DFT results

When a F–Sr defect pair (F$_{\mathrm{i}}$–Sr$_{\mathrm{Hf}}$) in monoclinic HfO$_{2}$ [#14] is calculated with hybrid DFT (HSE06) (remark: Sr_Hf–F_i(-1) can rearrange into a lower defect; the host may rearrange around Sr_Hf–F_i(-1); Sr_Hf–F_i can rearrange into a lower defect; the host may rearrange around Sr_Hf(0); F_i can rearrange into a lower defect), the binding energy for (Sr$_{\mathrm{Hf}}$-F$_{\mathrm{i}}$)′ from Sr$_{\mathrm{Hf}}^{×}$ + F$_{\mathrm{i}}$′ (> 0 is attractive) is 2.42 eV. We ran DFT (r2SCAN) on a F–vacancy defect pair (F$_{\mathrm{i}}$–V$_{\mathrm{In}}$) in bixbyite In$_{2}$O$_{3}$ [#206] (remark: v_In–F_i(-2) can rearrange into a lower defect; the host may rearrange around v_In–F_i(-2); v_In–F_i can rearrange into a lower defect; F_i can rearrange into a lower defect) and found that its binding energy for (V$_{\mathrm{In}}$-F$_{\mathrm{i}}$)′′ from V$_{\mathrm{In}}$′ + F$_{\mathrm{i}}$′ (> 0 is attractive) is 0.43 eV. When a H–Ca defect pair (H$_{\mathrm{i}}$–Ca$_{\mathrm{Ga}}$) in wurtzite GaN [#186] is calculated with hybrid DFT (HSE06), the binding energy for (Ca$_{\mathrm{Ga}}$-H$_{\mathrm{i}}$)$^{•}$ from Ca$_{\mathrm{Ga}}^{×}$ + H$_{\mathrm{i}}^{•}$ (> 0 is attractive) is 1.13 eV and the binding energy for (Ca$_{\mathrm{Ga}}$-H$_{\mathrm{i}}$)$^{×}$ from Ca$_{\mathrm{Ga}}$′ + H$_{\mathrm{i}}^{•}$ (> 0 is attractive) is 1.58 eV. When Ga on Zr's site next to Ti on Zr's site in monoclinic ZrO2 [P21/c] is calculated with hybrid DFT (HSE06) (remark: a level of Ga_Zr–Ti_Zr may be missing), the binding energy for (Ga$_{\mathrm{Zr}}$-Ti$_{\mathrm{Zr}}$)$^{×}$ from Ga$_{\mathrm{Zr}}^{×}$ + Ti$_{\mathrm{Zr}}^{×}$ (> 0 is attractive) is 0.18 eV, the binding energy for (Ga$_{\mathrm{Zr}}$-Ti$_{\mathrm{Zr}}$)′ from Ga$_{\mathrm{Zr}}$′ + Ti$_{\mathrm{Zr}}^{×}$ (> 0 is attractive) is 0.14 eV, the binding energy for (Ga$_{\mathrm{Zr}}$-Ti$_{\mathrm{Zr}}$)′′ from Ga$_{\mathrm{Zr}}$′ + Ti$_{\mathrm{Zr}}$′ (> 0 is attractive) is -0.10 eV and the binding energy for (Ga$_{\mathrm{Zr}}$-Ti$_{\mathrm{Zr}}$)′′′ from Ga$_{\mathrm{Zr}}$′ + Ti$_{\mathrm{Zr}}$′′ (> 0 is attractive) is -0.17 eV. We ran hybrid DFT (HSE06) on a Hf–Hf defect pair (Hf$_{\mathrm{Al}}$–Hf$_{\mathrm{Al}}$) in wurtzite AlN [#186] and found that its binding energy for p-type limit, E$_{F}$ = E$_{v}$ (> 0 is attractive) is -0.56 eV, its binding energy for E$_{F}$ = E$_{v}$ + E$_{g}$/2 (> 0 is attractive) is -0.56 eV, its binding energy for n-type limit, E$_{F}$ = E$_{c}$ (> 0 is attractive) is 1.63 eV and its binding energy for neutral pair from neutral constituents (> 0 is attractive) is 1.31 eV. When a Ti–P defect pair (Ti$_{\mathrm{Hf}}$–P$_{\mathrm{Si}}$) in HfSiO$_{4}$ [#141] is calculated with hybrid DFT (HSE06), the binding energy for p-type limit, E$_{F}$ = E$_{v}$ (> 0 is attractive) is 0.01 eV, the binding energy for E$_{F}$ = E$_{v}$ + E$_{g}$/2 (> 0 is attractive) is 0.38 eV and the binding energy for neutral pair from neutral constituents (> 0 is attractive) is 3.43 eV. We ran DFT (r2SCAN) on an O–Be defect pair (O$_{\mathrm{C}}$–Be$_{\mathrm{C}}$) in cubic diamond (C) and found that its binding energy for (Be$_{\mathrm{C}}$-O$_{\mathrm{C}}$)$^{•}$ from Be$_{\mathrm{C}}^{×}$ + O$_{\mathrm{C}}^{•}$ (> 0 is attractive) is 4.54 eV, its binding energy for (Be$_{\mathrm{C}}$-O$_{\mathrm{C}}$)$^{×}$ from Be$_{\mathrm{C}}$′ + O$_{\mathrm{C}}^{•}$ (> 0 is attractive) is 5.18 eV, its binding energy for (Be$_{\mathrm{C}}$-O$_{\mathrm{C}}$)′ from Be$_{\mathrm{C}}$′ + O$_{\mathrm{C}}^{×}$ (> 0 is attractive) is 5.00 eV and its binding energy for (Be$_{\mathrm{C}}$-O$_{\mathrm{C}}$)′′ from Be$_{\mathrm{C}}$′′ + O$_{\mathrm{C}}^{×}$ (> 0 is attractive) is 2.79 eV. When a vacancy–P defect pair (V$_{\mathrm{O}}$–P$_{\mathrm{Si}}$) in alpha-quartz SiO$_{2}$ [#154] is calculated with hybrid DFT (HSE06), the binding energy for (P$_{\mathrm{Si}}$-V$_{\mathrm{O}}$)$^{•}$ from P$_{\mathrm{Si}}^{•}$ + V$_{\mathrm{O}}^{×}$ (> 0 is attractive) is 0.53 eV and the binding energy for (P$_{\mathrm{Si}}$-V$_{\mathrm{O}}$)$^{×}$ from P$_{\mathrm{Si}}^{×}$ + V$_{\mathrm{O}}^{×}$ (> 0 is attractive) is 1.41 eV.